Calculated properties

compound  symmetry  case  theory  remark  result  measured
CsRb2ZnF6  P2_1/c  -  DFT-r2SCAN  -  mean Cs Bader volume 33.8 Å³; mean Rb Bader volume 26.8 Å³; mean Zn Bader volume 7.5 Å³; mean F Bader volume 16.6 Å³  -
Hf2MnZn (102) surface  P4/mmm  terminated by Hf over MnZn  DFT-r2SCAN  -  isotropic part of the surface stress tensor (positive for tension) 2.7 N/m  -
VP2O7  P2_1  -  r2SCAN+U  -  modulus of rigidity 42 GPa; elastic modulus 105 GPa  -
Mo2CrPtN  P4/mmm  -  AM05+SOC  -  density of states within about 0.2 eV of the Fermi energy 0.978 states/eV per atom; largest atomic spin magnetic moment 0.582 Bohr magnetons; magnitude of the largest atomic orbital magnetic moment 0.010 Bohr magnetons  -
namansilite (NaMnSi2O6)  -  -  r2SCAN+U  -  elastic constant C11 253 GPa; elastic constant C12 94.7 GPa; elastic constant C13 51.7 GPa; elastic constant C22 220 GPa; elastic constant C23 68.3 GPa; elastic constant C33 265 GPa  -
Sr3PtZn  P21/m  -  DFT-r2SCAN  -  elastic constant C11 48.5 GPa; elastic constant C12 16.2 GPa; elastic constant C13 11.1 GPa; elastic constant C22 45.0 GPa; elastic constant C23 20.5 GPa; elastic constant C33 32.2 GPa  -
B8O  Cm  at a temperature of 600 K  DFT-r2SCAN  -  lattice contribution to the thermal conductivity along a within one grain of size 100 nm 22 W/m·K; grain-interior phonon thermal conductivity parallel to b at 100 nm grain size 20 W/m·K; lattice thermal conductivity along the c axis within a single 100 nm grain 16 W/m·K  -
BaAgSi3  I4mm  -  SevenNet-0 (machine-learned potential)  without LO-TO splitting  maximum zone-center phonon frequency (no LO-TO splitting) 288 cm-1  -
AlN  -  substitutional S on the N site complexed with substitutional S on the N site (S_N–S_N)  DFT-HSE06  shallow levels aren't counted  maximum stable defect charge q 2 e; most negative stable charge state -1 e  -
Li2PbSnI6  R3  -  r2SCAN+rVV10  -  formation energy relative to the convex hull 26 meV atom⁻¹; cohesive energy (E_coh) 2.75 eV atom⁻¹; ρ 5.05 g/cc; heat of formation with spin-orbit effects included -0.858 eV atom⁻¹  -
Nb14WGa  P4/mmm  -  DFT-r2SCAN  -  ħω_p 5.33 eV; root-mean-square Fermi velocity 4.03 ×10⁵ m/s; ρ0λ product 7.49 ×10⁻¹⁶ Ω m²; smallest principal plasma frequency 5.25 eV; ħω_p (max) 5.50 eV; resistivity–mean free path product along the best axis 6.87 ×10⁻¹⁶ Ω m²  -
CuAuBr2Cl2  C2/c  -  r2SCAN+rVV10  -  formation energy relative to the convex hull 68 meV atom⁻¹; cohesive energy (E_coh) 2.67 eV atom⁻¹; ρ 5.18 g/cc; heat of formation with spin-orbit effects included -0.414 eV atom⁻¹  -
C16H12N6Pd  P21/c  -  r2SCAN+rVV10  -  CBM effective mass 2.20 m_e  -
CuCoCl3  C2/m  -  r2SCAN+U+rVV10  -  formation energy relative to the convex hull 88 meV atom⁻¹; ρ 3.35 g/cc  -
PtAl2 on 4H-SiC(000-1)  -  -  r2SCAN with HSE06 band edges  this method failed its lab check  n-type SBH 1.29 eV; p-type SBH 1.85 eV  -
Sc4MnRu5  P4/mmm  -  r2SCAN + SOC  -  MAE density 0.25 MJ/m³; MCA energy 0.25 meV per magnetic atom  -
rock salt NbC  -  substitutional Mg on the Nb site (Mg_Nb), 1 in every 16 substituted  DFT-PBEsol  doubtful  energy of substitution 2.31 eV  -
Pr5Si3N9  Cmce  -  DFT-r2SCAN  -  b-axis electron effective mass 0.84 m_e; electron effective mass along c 1.7 m_e; electron m* (∥ a) 5.7 m_e  -
Li2ThBr2I4  C2/m  -  DFT-PBEsol  -  lowest Γ-point phonon frequency excluding acoustic modes (imaginary reported as negative) 21.94 cm-1; average ε∞ 3.606; zero-frequency electronic refractive index (directional average) 1.899  -
BaPbP2O7  Pnma  -  r2SCAN shifted to the HSE06 gap + SOC  -  na(589 nm) 1.76; nb(589 nm) 1.77; refractive index nc at 589 nm 1.77  -
KAu(SO4)2  P-1  -  DFT-HSE06  -  theoretical bandgap 3.42 eV  -
BaSrAgBi  F-43m  -  r2SCAN+rVV10  -  formation energy relative to the convex hull 77 meV atom⁻¹; cohesive energy (E_coh) 3.22 eV atom⁻¹; ρ 6.60 g/cc; heat of formation with spin-orbit effects included -0.740 eV atom⁻¹  -
AgMnO3  Im-3  -  r2SCAN+U  metallic, and in good metals electrons carry most of the heat  ratio of bulk to shear moduli (K/G) 2.39; longitudinal elastic wave velocity (vl) 6.65 km/s; speed of sound (transverse waves) 3.45 km/s; average elastic wave velocity vm 3.86 km/s; Debye characteristic temperature 527 K; minimum lattice contribution to the thermal conductivity 1.6 W/m·K  -
V2AlC  R3m  -  vdW-DF3-opt2  -  theoretical bandgap 0.00 eV  V2AlC (MAX phase, P63/mmc): band gap = 0 eV (a metal, no gap)